Ba4LaO5 (space group I4/m) was studied in r²SCAN, where its magnetic moment equals 0.00 μB per atom. The (10-11) face of Ir2Ni3 (space group R-3m) (9.1 Å thick film) was studied in PBEsol (remark: doubtful: two programs disagree under PBEsol), where its magnetic moment equals 0.22 μB per atom. Cs3CuGeTe4 (space group P212121) was studied in r²SCAN, where its magnetic moment equals 0.00 μB per atom. Within r²SCAN, Pd2HfS4 (space group I41/a) is found to have a magnetic moment of 0.00 μB per atom. Co5Al (space group P4/mmm) was studied in r²SCAN, where its magnetic moment equals 1.39 μB per atom. Within r²SCAN, Sr3U2PuN6 (space group C2/m) is found to have a magnetic moment of 0.66 μB per atom. Within LAK, FeIr6Cu (space group P4/mmm) (uniaxial strain ε = -1.2% along [110]) is found to have a magnetic moment of 0.72 μB per atom. Mn2Zr2CGe2 (space group I4/mmm) was studied in HSEsol, where its magnetic moment equals 0.93 μB per atom. Fe3Co2NiSi2 (space group P42/mcm) was studied in r²SCAN, where its magnetic moment equals 1.42 μB per atom. Within vdW-DF-cx, Pb2MnO4 (space group P-421c) (remark: in its own antiferromagnetic order) is found to have a magnetic moment of 0.00 μB per atom. tetragonal CuRh2O4 was studied in HSE06, where its magnetic moment equals 0.00 μB per atom. BaCa3Mg (space group Pm-3m) was studied in r²SCAN, where its magnetic moment equals 0.11 μB per atom. Within PBEsol, L12 Ni3In is found to have a magnetic moment of 0.17 μB per atom. YNiRh4Ga2 (space group P4/mmm) was studied in r²SCAN, where its magnetic moment equals 0.00 μB per atom. BaLaTi2O5 (space group P4/mmm) was studied in r²SCAN+U, where its magnetic moment equals 0.00 μB per atom. Within r²SCAN+rVV10, K2YNpS4 (space group P2/m) is found to have a magnetic moment of 0.50 μB per atom. Within r²SCAN, lutetium tritelluride (LuTe3) (space group Cmcm) is found to have a magnetic moment of 0.00 μB per atom. scheelite lithium gadolinium fluoride was studied in r²SCANh (remark: in its own antiferromagnetic order), where its magnetic moment equals 0.00 μB per atom. Within r²SCAN+rVV10, Sc3TiMnP5 (space group R-3m) (remark: the magnetic order is undecided) is found to have a magnetic moment of 0.15 μB per atom. Within r²SCAN, ScNb2Ru3 (space group P4/mmm) is found to have a magnetic moment of 0.04 μB per atom. Within r²SCAN, W3In (space group P4/nmm) is found to have a magnetic moment of 0.00 μB per atom. Within HSE06, YScSiO5 (space group C2/c) is found to have a magnetic moment of 0.00 μB per atom. Within r²SCAN, ZnBeSi2N4 (space group I-4) is found to have a magnetic moment of 0.00 μB per atom. Within r²SCAN, europium (Eu) (space group Cmme) is found to have a magnetic moment of 0.00 μB per atom.